Computed values

BEEF-vdW run on gaspéite (nickelous carbonate) (remark: in its own antiferromagnetic order) finished: total magnetic moment per formula unit = 0.00 μB
r2SCAN meta-GGA run on tetragonal TbNi2Zn9 (No. 141) (remark: 4f moments left out) finished: total magnetic moment = 0.00 μB/formula unit
r2SCAN+U run on orthorhombic NbW3O8 (No. 69) finished: total magnetic moment per formula unit = 0.00 μB
r2SCAN meta-GGA run on cubic Hg4Ir4O13 (No. 216) finished: total magnetic moment = 0.00 μB per formula unit
r2SCAN+rVV10 run on AlTiNS2 (P3m1) finished: total spin moment = 0.00 μB per formula unit
r2SCAN meta-GGA run on triclinic FeTi16Sn3O40 (No. 1) finished: total spin moment = 0.00 μB per formula unit
r2SCAN meta-GGA run on orthorhombic Cu11Ga3 (No. 38) finished: M_tot per f.u. = 0.00 Bohr magnetons
r2SCAN meta-GGA run on orthorhombic Sr2PdH4 (No. 36) finished: total spin moment = 0.00 μB per formula unit
r2SCAN meta-GGA run on hexagonal V2GeN (No. 194) finished: total magnetic moment per formula unit = 0.00 μB
GGA-PBE run on Gd3CrS6 (C2/m) finished: total spin moment = 0.00 μB per formula unit
HSE06 hybrid DFT run on cubic ZrPtGe (No. 216) finished: total spin moment = 0.00 μB per formula unit
r2SCAN meta-GGA run on rhombohedral Ti4Ni3Pd (No. 166) finished: total magnetic moment per formula unit = 2.42 μB
GGA-PBEsol run on orthorhombic YFe24Ni23 (No. 69) finished: net moment per formula unit = 74.79 μB
BEEF-vdW run on tetragonal Sb2CrO2S3 (No. 139) (remark: another spin order may be lower) finished: magnetic moment = 2.70 μB/formula unit
r2SCAN+rVV10 run on triclinic C18H24CuN6O6 (No. 2) finished: net moment = 1.00 μB/formula unit
HSE06 hybrid DFT run on tetragonal MgCd4S5 (No. 82) finished: total magnetic moment per formula unit = 0.00 μB
HSE06+D3 run on orthorhombic P4Se5 (No. 33) finished: total spin moment per formula unit = 0.00 μB
rev-vdW-DF2 run on 1T-titanium(IV) selenide finished: total spin moment = 0.00 μB/formula unit
r2SCAN meta-GGA run on hexagonal CuSb (No. 194) finished: net magnetic moment = 0.00 μB/formula unit
r2SCAN+rVV10 run on tetradymite-type Hf2PTe2 (No. 166) finished: total magnetic moment = 0.00 μB per formula unit
HISS run on monoclinic NiFe8Pt3 (No. 10) (remark: another spin order may be lower) finished: net magnetisation = 27.50 μB per formula unit
rev-vdW-DF2 run on hexagonal InNbS2 (No. 187) finished: net magnetic moment = 0.00 μB/formula unit
AM05 run on orthorhombic Fe4O5 (No. 63) (remark: in its own antiferromagnetic order) finished: total magnetic moment = 0.00 μB/formula unit
r2SCAN+U run on Mn13Al4Sb2Si2O28 (C2/m) (remark: the magnetic order is undecided) finished: magnetic moment = 5.00 μB per formula unit
r2SCAN+rVV10 run on Rb2CuTaS4 (Fddd) finished: M_tot per f.u. = 0.00 Bohr magnetons
r2SCAN meta-GGA run on AlB2-type LuB2 (P6/mmm) finished: net moment per formula unit = 0.00 μB
r2SCAN meta-GGA run on triclinic Rb2Pu3O8(TeO3)2 (No. 2) finished: magnetic moment = 2.00 μB/formula unit
r2SCAN+rVV10 run on orthorhombic Sc2ZrN3 (No. 71) finished: net moment = 0.00 μB/formula unit
r2SCAN meta-GGA run on monoclinic La2BC (No. 12) finished: net magnetic moment = 0.00 μB/formula unit
r2SCAN meta-GGA run on trigonal KSc5As4Te2 (No. 164) finished: magnetic moment per formula unit = 0.00 μB
MS0 run on Heusler PrAu2In (remark: other calculations of this phase find no net moment) finished: total magnetic moment per formula unit = 2.31 μB
r2SCAN+rVV10 run on RaLa24As23 (I422) finished: net magnetic moment = 0.00 μB/formula unit